First-principles data

r2SCAN run on CaNbO4 (P-1) finished: high-frequency dielectric constant = 3.76, ε_ionic = 6.95, refr. index = 1.94, optical anisotropy Δn = 0.237, below-bandgap Fresnel reflectance = 0.102, electronic polarisability = 9.69 Å³ per formula unit
r2SCAN run on ZnGa2O4 (Imma), 600 K finished: phonon frequency below which 50% of the heat is carried = 67 cm⁻¹, phonon frequency below which 90% of the heat is carried = 193 cm⁻¹
PBEsol run on Ti4IrCo (P4/mmm) finished: V/N = 14.3 Å^3/atom
PBEsol+DMFT run on BaPd2Sb2 (I4/mmm), +3.6% uniaxial strain along [100], other dimensions held finished: largest long-lived d-shell local moment in the paramagnetic state = 0.016 Bohr magnetons, largest instantaneous d-shell magnetic moment = 0.652 Bohr magnetons, quasiparticle mass enhancement 1/Z = 1.015
r2SCAN run on Sc6Mn2Sn (Immm) (remark: metallic, and in good metals electrons carry most of the heat) finished: ratio of bulk modulus to shear modulus = 1.81, longitudinal sound velocity vL = 5.07 km/s, transverse sound velocity = 2.86 km/s, average sound velocity = 3.18 km/s, Debye temperature (ΘD) = 339 K, minimum lattice thermal conductivity = 0.77 W/mK
PBEsol run on VMo (P4/nmm) finished: directionally averaged resistivity–mean free path product = 6.299 10⁻¹⁶ Ω m², product of resistivity and electron mean free path in the ab plane = 6.050 10⁻¹⁶ Ω m², product of resistivity and electron mean free path along the c direction = 6.864 10⁻¹⁶ Ω m², Voigt-Reuss-Hill Poisson ratio ν_VRH = 0.333, longitudinal sound speed in the polycrystalline material = 6.437 km/s, polycrystalline transverse sound velocity = 3.222 km/s
r2SCAN with HSE06 band edges run on Ba2TiSi2O8 (P4bm), Ba vacancy defect (remark: further charges may be stable) finished: number of unpaired electrons per defect of charge 0 = 0.00, number of unpaired electrons per defect of charge -1 = 1, number of unpaired electrons per defect of charge -2 = 0.00
r2SCAN+rVV10 with HSE06 band edges run on Rb2PtCl6 (Fm-3m), O at the Cl position, under the most favorable growth conditions for the defect finished: charge-state 0 formation energy (EF at the VB maximum) = 1.65 eV, charge-state -1 formation energy (EF at the VB maximum) = 4.72 eV
r2SCAN+rVV10 run on FeNbMo2Se8 (Pmm2) finished: plasma frequency ωp = 0.93 eV, RMS Fermi velocity = 2.25 ×10⁵ m/s, ρ0λ product = 137 ×10⁻¹⁶ Ω m², lowest plasma frequency ωp = 0.57 eV, maximum Drude plasma frequency = 1.21 eV, resistivity–mean free path product along the best axis = 97.1 ×10⁻¹⁶ Ω m²
HSE06 + spin-orbit coupling run on LaSeF (P-6m2), holes finished: Seebeck coefficient α for a doping density of 1e+18/cm³ at 900 K = 679 μV/K, Seebeck coefficient α for a doping density of 1e+19/cm³ at 900 K = 481 μV/K, Seebeck coefficient α for a doping density of 1e+20/cm³ at 900 K = 290 μV/K, Seebeck coefficient α for a doping density of 1e+21/cm³ at 900 K = 129 μV/K
HSE06 run on PuRuB4 (Cmmm) (remark: not the ground state) finished: theoretical energy band gap = 0.00 eV
r2SCAN run on inverse perovskite Sc3InN, 300 K (remark: metallic, and in good metals electrons carry most of the heat; the lattice part leaves out scattering by electrons, so may be too high) finished: electronic part of the thermal conductivity at 300 K derived from the electrical resistivity via the W–F law = 34 W/mK, κph = 16 W/mK, phonon thermal conductivity of the isotopically pure crystal = 16 W/mK, lattice thermal conductivity at a grain size of 100 nm = 10 W/mK, lattice thermal diffusivity (D_lat) = 8.0 mm²/s, isochoric heat capacity per unit volume = 2.05 MJ/(m³ K), mode-heat-capacity-weighted average anharmonic linewidth as a percentage of frequency = 0.51
r2SCAN+rVV10 with HSE06 band edges run on vertical WSeTe/WSSe heterostructure of monolayers (remark: this method failed a lab check: barrier for holes) finished: VBO (WSSe relative to WSeTe) = -0.549 eV
r2SCAN run on Ba5ZrN4F2 (Amm2) finished: average Bader volume of Ba = 27.2 Å³, average Bader volume of Zr = 13.8 Å³, average Bader volume of N = 20.9 Å³, average Bader volume of F = 16.2 Å³
HSE06 run on Cd2La2Sb2N (I4/mmm) finished: theoretical energy band gap = 0.00 eV
HSE06 run on BaSnAs2 (I-42d) finished: theoretical Eg^dir = 0.91 eV, theoretical SOC-corrected band gap = 0.87 eV, theoretical smallest same-k valence-to-conduction gap with SOC = 0.90 eV
r2SCAN run on HfZr2C2 (Immm) finished: Hf 5d PDOS at EF (states/eV/Hf atom) = 0.78, Zr 4d PDOS at EF (states/eV/Zr atom) = 0.58, C 2p PDOS at EF (states/eV/C atom) = 0.092
r2SCAN run on L11 PtCu finished: maximum phonon energy = 30 meV
r2SCAN run on PtAu3 (C2/m) finished: elastic modulus c44 = 40.3 GPa, elastic modulus c55 = 32.4 GPa, elastic modulus c66 = 26.2 GPa, elastic modulus c15 = 6.8 GPa, elastic modulus c25 = 8.1 GPa, elastic modulus c35 = -14.4 GPa
r2SCAN run on LaPd4Au (F-43m) finished: ΔHf = -0.62 eV/atom
r2SCAN + spin-orbit coupling run on BaSr3Ge2 (Pmc21) (remark: The undoped crystal's own electrons and holes change the coefficient by 10 μV/K or more up to 10¹⁸ per cm³ at 600 K and up to 10¹⁹ at 900 K, and the second set's often at heavier doping and lower temperature too. Those values, of which some even have their sign reversed, hang on the gap, and on giving electrons and holes the same relaxation time. r2SCAN usually makes a gap too narrow. HSE06 gives these bands a gap of 0.54 eV) finished: intrinsic electrical conductivity in the a direction divided by the relaxation time at 300 K = 0.0024 ×10¹⁸ per Ω m s, intrinsic electrical conductivity in the a direction divided by the relaxation time at 600 K = 0.22 ×10¹⁸ per Ω m s, intrinsic electrical conductivity in the a direction divided by the relaxation time at 900 K = 1.2 ×10¹⁸ per Ω m s, intrinsic electrical conductivity in the b direction divided by the relaxation time at 300 K = 0.00035 ×10¹⁸ per Ω m s, intrinsic electrical conductivity in the b direction divided by the relaxation time at 600 K = 0.037 ×10¹⁸ per Ω m s, intrinsic electrical conductivity in the b direction divided by the relaxation time at 900 K = 0.25 ×10¹⁸ per Ω m s
r2SCAN run on Cu2BeGeS4 (I-4) finished: modulus of rigidity (G) = 45 GPa, Young's modulus = 117 GPa
r2SCAN run on Zn2OSe (I-42d) finished: theoretical Eg^dir = 1.15 eV
r2SCAN run on Ra2Cu3O4Cl2 (I4/mmm) finished: ΔHf = -1.72 eV/atom
r2SCAN+rVV10 run on Ga7Te10 (R32) finished: in-plane electron effective mass m*ab = 1.8 m_0, me*[001] = 0.58 m_0
r2SCAN+rVV10 run on AgIn2SbTe2(116) slab (I-4m2), terminated by AgIn2SbTe2 over AgIn2SbTe2, from the bulk band edges finished: E_vac − E_CBM = 4.80 eV
r2SCAN+rVV10 run on NbSBr3 (C2/c) finished: ΔHf = -1.02 eV/atom
r2SCAN+rVV10 with HSE06 band edges run on BaO(110) (rock salt structure)–Nb(110) interface finished: Schottky barrier height for electrons = 0.00 eV
r2SCAN run on CuIn5S8 (F-43m) finished: ratio of bulk modulus to shear modulus = 2.66, longitudinal sound velocity vL = 4.89 km/s, transverse sound velocity = 2.45 km/s, average sound velocity = 2.74 km/s, Debye temperature (ΘD) = 291 K, minimum lattice thermal conductivity = 0.69 W/mK
r2SCAN+U+rVV10 run on LiCrBr4 (P2/m) finished: upper limit of the phonon spectrum = 344 cm⁻¹, maximum ωLO(Γ) = 344 cm⁻¹, mean vibrational frequency = 162 cm⁻¹, Debye temperature from the mean phonon frequency = 310 K, largest frequency gap in the phonon band structure = 46 cm⁻¹, zero-point vibrational energy (ZPVE) = 30.1 meV/atom
r2SCAN run on Ba2In6Sn (P-3m1) finished: density of electronic states at εF = 0.41 per eV per atom
LDA run on BaZnIn3 (I4mm), neutral B interstitial, 25-atom cell, from the pure elements (remark: doubtful: it includes the strain energy of another functional's geometry) finished: formation enthalpy = 2.48 eV